First-principles data

## HfTi4Ir5 [P4/mmm]
r²SCAN results
5d-projected local density of states at the Fermi level per eV per hafnium atom: 0.78
3d-projected local density of states at the Fermi level per eV per titanium atom: 1.04
5d-projected local density of states at the Fermi level per eV per iridium atom: 0.34

## potassium magnesium fluoride (100) [Pm-3m]/lanthanum oxide (0001) [P-3m1] junction
r2SCAN+rVV10 with HSE06 band edges results
valence-band offset (KMgF3 minus La2O3): -3.02 eV
conduction-band offset (KMgF3 minus La2O3): 1.50 eV

## PdPtBi2 [P-3m1, #164]
r²SCAN results
ρ_calc: 13.08 g/cm^3
energy above the lowest-energy combination of other phases: -7 meV/atom
atomisation energy per atom: 3.88 eV atom⁻¹
density of states at the Fermi level: 0.51 per eV per atom

## V4C3 [Cmmm, #65]
r²SCAN results
remark: metallic, and in good metals electrons carry most of the heat
κ_el at 300 K from the Wiedemann–Franz relation: 25 W/m·K
B/G: 1.53
speed of sound (longitudinal): 9.13 km/s
shear sound velocity: 5.39 km/s
mean acoustic wave velocity: 5.97 km/s
θ_Debye: 829 K
minimum phonon thermal conductivity: 2.4 W/m·K

## (100) K2Na(NH2)3 surface [P42/m, #84], terminated by a half-occupied layer of K, with Na beneath
r²SCAN results
displacement of surface potassium atoms away from the middle of the slab: -0.39 Å

## ordered Hf0.5Zr0.5SeTe [Pm, #6], point defect Se_Te⁰ (site 1 of 4), supercell of 24 atoms
OFR2 results
N(E) within ~0.4 eV of E_F: 0.178 states/eV per atom

## CsRb2I2Br [I4/mmm, #139]
HSE results
computed bandgap: 4.92 eV

## Fr2AmF7 [C2/c, #15]
r²SCAN results
n(Am 6d) per atom summed over filled states: 1.2
normalized first moment of the occupied Am 6d projected density of states about the VBM: -2.91 eV
n(Am 5f) per atom summed over filled states: 5.4
normalized first moment of the occupied Am 5f projected density of states about the VBM: -1.56 eV
n(F 2p) per atom summed over filled states: 5.5
normalized first moment of the occupied F 2p projected density of states about the VBM: -1.60 eV

## SnSiO4 [Pc]
SevenNet-0 (machine-learned potential) results
ΔH_f: -2.09 eV atom⁻¹

## MgMnV(PO4)2F2 [P-1], (010) surface, ending in O over F and, on the other side, ending in 3 O over P
r²SCAN results
γ_avg: 1.01 J/m^2
tensile surface stress averaged over both faces and all in-plane directions: 0.3 N/m

## Zn3Ga4Al [R-3m, #166]
r²SCAN results
product of resistivity and electron mean free path along the least favourable axis: 7.00 ×10⁻¹⁶ Ω m²

## BaSb2B2O7 [R32], holes
r2SCAN with spin–orbit coupling results
maximum power factor per unit relaxation time (PF/τ) at 300 K: 4.3 ×10¹⁰ W/(m K² s)
maximum power factor per unit relaxation time (PF/τ) at 600 K: 9.5 ×10¹⁰ W/(m K² s)
maximum power factor per unit relaxation time (PF/τ) at 900 K: 13 ×10¹⁰ W/(m K² s)

## Tl3GdBr6 [C2]
HSE results
computed bandgap: 3.90 eV

## Al0.47Si0.33Hf0.2O1.77 glass
r2SCAN+rVV10 results
remark: a learned potential made the glass
Cahill–Pohl κ_min at 300 K: 1.1 W/m·K
high-temperature k_min from the Cahill model: 1.3 W/m·K
speed of sound (longitudinal): 5.68 km/s
transverse sound speed c_T: 3.20 km/s

## C16H4I4As4 [P-1], at 1.5 GPa
r2SCAN+D3(BJ) results
ρ_calc: 3.716 g/cm^3
mean distance to the closest neighbouring atom: 1.474 Å
average distance from the As site to its 2 nearest neighbors: 1.896 Å

## zinc-blende InN, ε_biax = +0.8% in the (001) plane
GGA-PBEsol results
lowest Γ-point phonon frequency excluding acoustic modes (imaginary reported as negative): 441.9 cm^-1

## luzonite Ga0.75Al0.25As [P-43m, #215], point defect As_Al, growth conditions giving the lowest defect formation energy
r2SCAN with HSE06 band edges results
formation energy at the VBM for charge state +2: 0.22 eV
formation energy at the VBM for charge state +1: 0.73 eV
formation energy at the VBM for charge state 0: 1.71 eV
formation energy at the VBM for charge state -1: 3.55 eV
formation energy at the VBM for charge state -2: 5.52 eV

## Sc2Rh5SiB2 [P4/mbm, #127]
r²SCAN results
average interband ε₂ between 800 and 2500 nm: 28

## Sc2Mg3Zr [P4/mmm, #123]
r²SCAN results
R at λ = 450 nm: 59 %
R at λ = 550 nm: 63 %
R at λ = 633 nm: 58 %
R at λ = 650 nm: 58 %

## ZrNiCuGa [F-43m, #216]
r²SCAN results
absorption cross section per particle volume (C_abs/V) for a small sphere immersed in water, 400 to 700 nm: 12 μm²/μm³
absorption cross section per particle volume (C_abs/V) for a small sphere immersed in water, 700 to 1350 nm: 5.4 μm²/μm³

## CuAl2-type Zr2Rh
r²SCAN results
relative change in cell parameter a (%) for a relative volume change of 1%: 0.22
percentage change in lattice constant c for a volume change of 1%: 0.55

## Ba2Au4Zn3Ga [P-4m2]
MACE-MPA-0 (machine-learned potential) results
remark: without LO-TO splitting
top zone-centre optical mode: 143 cm^-1

## La2CoAgN [P4/mmm, #123]
r²SCAN results
5d-projected local density of states at the Fermi level per eV per lanthanum atom: 0.74
4f-projected local density of states at the Fermi level per eV per lanthanum atom: 0.097
3d-projected local density of states at the Fermi level per eV per cobalt atom: 0.65
4d-projected local density of states at the Fermi level per eV per silver atom: 0.066
2p-projected local density of states at the Fermi level per eV per nitrogen atom: 0.085

## TbInO3 [P63cm]
r²SCAN results
largest thickness-shear coupling k²: 0.0 %
thin-film piezo coefficient e31f (max.): 0.05 C m⁻²
maximum energy harvesting figure of merit: 0.02 GPa

## K2NaLiNb4O8 [P-3m1]
r2SCAN+rVV10 results
ρ_calc: 5.59 g/cm^3
energy above the lowest-energy combination of other phases: 7 meV/atom
atomisation energy per atom: 5.87 eV atom⁻¹

## BaSr2Pd2 [P4/mbm, #127]
r²SCAN results
K_0: 32 GPa

## Cu6MgOF11 [P1, #1]
r2SCAN+U results
E_above_hull: 95 meV/atom
ρ_calc: 4.77 g/cm^3

## SrGa2SnO6 [R-3, #148], temperature: 600 K
r²SCAN results
κ_lat (a axis): 3.7 W/m·K
phonon thermal conductivity along b: 3.7 W/m·K
c-axis phonon thermal conductivity k_ph: 1.9 W/m·K

## 1T-GeS2
r2SCAN+D4 results
ρ_calc: 3.80 g/cm^3
energy above the lowest-energy combination of other phases: 123 meV/atom
experiment: GeS2 (phase not stated): density = 2.94 g/cm³ (287 K)

## (10-11) SrCoRuO6 surface [P312, #149], terminated by a half-occupied layer of O, with Co beneath, from the bulk band edges
HSE results
surface ionization potential: 6.27 eV

## Ni2Pt8Cu [C2/m]
r2SCAN with spin–orbit coupling results
μ₀M_spin: 0.28 T

## (NH4)2Ni(SO4)2·6H2O [P21/c, #14]
r2SCAN+U+rVV10 results
E_above_hull: 0.0 meV/atom
ρ_calc: 2.01 g/cm^3
experiment: density = 1.923 g/cm³ (given as specific gravity)